Within r2SCAN meta-GGA, ThCr2Si2-type Ni2LaAs2 is found to have a cell volume V (10 atoms) of 172.5 Å³ and a volume per atom of 17.25 Å³. Within r2SCAN meta-GGA, SrB2Se4 in P2_1/c, monoclinic is found to have a cell volume V of 626.4 Å³, a number of atoms in the cell of 28 and a volume per atom of 22.37 Å³. Within DFT (PBEsol), Zr4InSiN2 in P-6m2 is found to have a cell volume V of 128.8 Å³ and a number of atoms in the cell of 8. Within MACE-MPA-0 (machine-learned potential), siderite (FeCO3) in R-3c is found to have a cell volume V (hexagonal axes, 30 atoms) of 302.8 Å³. Within r2SCAN+rVV10, C2H9N9O in P-1 is found to have a cell volume V (Z = 2) of 338.9 Å³. boron nitride in P-6m2, hexagonal was studied in rev-vdW-DF2, where its cell volume V (4 atoms) equals 35.36 Å³ and its volume per atom equals 8.840 Å³. Within r2SCAN meta-GGA, Mg3BN3 in P4/mmm is found to have a cell volume V of 74.63 Å³, a number of atoms in the cell of 7 and a volume per atom of 10.66 Å³. Within r2SCAN meta-GGA, Pt5PdHf2 in P-62m, hexagonal is found to have a cell volume V (24 atoms) of 385.0 Å³. Within PET-OMAD-S (machine-learned potential), Mg2Cd3S5 in I-4m2 is found to have a cell volume V of 476.3 Å³, a number of formula units Z of 2 and a volume per atom of 23.81 Å³. Within DFT (PBE), cadmium selenide in Fm-3m, cubic is found to have a cell volume V (8 atoms) of 189.9 Å³. RaSCl6 in R-3m was studied in r2SCAN+rVV10, where its cell volume V (hexagonal axes, 24 atoms) equals 617.8 Å³. ThPd2Ge2 in I4/mmm was studied in MACE-MPA-0 (machine-learned potential), where its cell volume V equals 190.7 Å³ and its number of atoms in the cell equals 10. MgPbNa2F6 in R3, rhombohedral was studied in r2SCAN meta-GGA, where its cell volume V (hexagonal axes) equals 421.8 Å³ and its number of formula units Z equals 3. Ge2SiN4 in R-3, rhombohedral was studied in r2SCAN meta-GGA, where its cell volume V (hexagonal axes) equals 1473 Å³ and its number of atoms in the cell equals 126. Within r2SCANh, B2 MgY is found to have a cell volume V of 55.74 Å³, a number of atoms in the cell of 2 and a volume per atom of 27.87 Å³. Within HSE06 hybrid DFT, lithium aluminum selenide in Pna2_1, orthorhombic is found to have a cell volume V of 372.5 Å³, a number of atoms in the cell of 16 and a volume per atom of 23.28 Å³. Within r2SCAN+rVV10, YRu2Si2 in I4/mmm is found to have a cell volume V (10 atoms) of 164.2 Å³ and a volume per atom of 16.42 Å³. Within r2SCAN meta-GGA, Na3LaSe3 in R-3, rhombohedral is found to have a cell volume V (hexagonal axes, Z = 6) of 1214 Å³ and a volume per atom of 28.90 Å³. Zr4Co4Si7 in I4/mmm, tetragonal was studied in DFT (PBE), where its cell volume V (60 atoms) equals 850.2 Å³. ordered Ga0.5In0.5N in R3m, rhombohedral was studied in MS2, where its cell volume V (hexagonal axes) equals 160.9 Å³ and its number of atoms in the cell equals 12. ordered KGa0.5Al0.5O2 in P2/m, monoclinic was studied in r2SCAN+rVV10, where its cell volume V (8 atoms) equals 91.96 Å³. ZnCuPt2Sc4 in R-3m, rhombohedral was studied in r2SCAN meta-GGA, where its cell volume V (hexagonal axes) equals 422.9 Å³ and its number of formula units Z equals 3. Within HSE06 hybrid DFT, NiRh2ZnC in P4/mmm, tetragonal is found to have a cell volume V (5 atoms) of 59.35 Å³. Sn2PbBaO6 in Pmm2, orthorhombic was studied in DFT (PBE), where its cell volume V equals 143.8 Å³ and its number of atoms in the cell equals 10.